Calculated properties

| Compound | Symmetry | Functional | Result |
|---|---|---|---|
| VBiAgO$_5$ | P$\bar{1}$, #2 | r2SCAN | Ag 4d orbital occupancy per atom 9.4; occupied Ag 4d band center relative to the valence band maximum -2.91 eV; Bi 6s orbital occupancy per atom 1.7; occupied Bi 6s band center relative to the valence band maximum -8.33 eV; Bi 6p orbital occupancy per atom 1.3; occupied Bi 6p band center relative to the valence band maximum -3.80 eV |
| Al$_3$CuNi$_2$Hf$_3$ | P$\bar{6}$2m, #189 | r2SCAN | Hf 5d orbital occupancy per atom 3.1; hafnium 5d band centre (filled states only, Fermi level at zero) -2.64 eV; Ni 3d orbital occupancy per atom 8.8; nickel 3d band centre (filled states only, Fermi level at zero) -2.51 eV; Cu 3d orbital occupancy per atom 9.6; copper 3d band centre (filled states only, Fermi level at zero) -4.42 eV |
| Mo$_2$ScO$_7$F | P2/c, #13 | r2SCAN | Sc 3d orbital occupancy per atom 1.0; occupied Sc 3d band center relative to the valence band maximum -3.35 eV; Mo 4d orbital occupancy per atom 3.3; occupied Mo 4d band center relative to the valence band maximum -4.07 eV; O 2p orbital occupancy per atom 4.7; occupied O 2p band center relative to the valence band maximum -2.37 eV |
| Np$_2$LiKSe$_4$ | Cmcm, #63 | r²SCAN+rVV10 | K 3p orbital occupancy per atom 6.0; occupied K 3p band center relative to the valence band maximum -14.37 eV; Np 6d orbital occupancy per atom 1.9; Np 5f orbital occupancy per atom 4.2; occupied Np 5f band center relative to the valence band maximum -0.82 eV; Se 4p orbital occupancy per atom 4.7 |
| Sc5GaSb2 | I4/mcm | r2SCAN | Sc 3d orbital occupancy per atom 1.9; scandium 3d band centre (filled states only, Fermi level at zero) -1.64 eV; Ga 4s orbital occupancy per atom 1.2; gallium 4s band centre (filled states only, Fermi level at zero) -6.45 eV; Ga 4p orbital occupancy per atom 2.7; gallium 4p band centre (filled states only, Fermi level at zero) -2.11 eV |
| Sr2Cu3InGa4 | P-4m2 | r2SCAN | Ga 4s orbital occupancy per atom 1.3; gallium 4s band centre (filled states only, Fermi level at zero) -6.12 eV; Ga 4p orbital occupancy per atom 2.6; gallium 4p band centre (filled states only, Fermi level at zero) -2.41 eV |
| Pd$_9$Ti$_2$Sb | P4/mmm, #123 | r2SCAN | Sb 5p orbital occupancy per atom 3.2; antimony 5p band centre (filled states only, Fermi level at zero) -4.74 eV |
| Y3IrSe2 | Fddd | r2SCAN | Y 4d orbital occupancy per atom 2.0; yttrium 4d band centre (filled states only, Fermi level at zero) -3.10 eV; Ir 5d orbital occupancy per atom 8.2; iridium 5d band centre (filled states only, Fermi level at zero) -2.60 eV; Se 4p orbital occupancy per atom 4.7; selenium 4p band centre (filled states only, Fermi level at zero) -4.24 eV |
| CeLa$_2$Na$_3$S$_6$ | C2/m, #12 | r²SCAN+rVV10 | S 3p orbital occupancy per atom 4.8; occupied S 3p band center relative to the valence band maximum -3.09 eV |
| L21 SnHfRu$_2$ | - | r2SCAN | Sn 5p orbital occupancy per atom 2.7; tin 5p band centre (filled states only, Fermi level at zero) -4.69 eV |
| W$_2$ZnBa$_3$O$_9$ | C2, #5 | r²SCAN+U | Ba 5p orbital occupancy per atom 5.9; occupied Ba 5p band center relative to the valence band maximum -12.51 eV; Zn 3d orbital occupancy per atom 9.9; occupied Zn 3d band center relative to the valence band maximum -6.40 eV; W 5d orbital occupancy per atom 3.3; occupied W 5d band center relative to the valence band maximum -5.22 eV |
| ZnHf$_4$C$_2$N | R$\bar{3}$m, #166 | r2SCAN | Hf 5d orbital occupancy per atom 2.8; hafnium 5d band centre (filled states only, Fermi level at zero) -3.29 eV; Zn 3d orbital occupancy per atom 9.9; zinc 3d band centre (filled states only, Fermi level at zero) -7.22 eV; C 2p orbital occupancy per atom 3.4; carbon 2p band centre (filled states only, Fermi level at zero) -3.54 eV |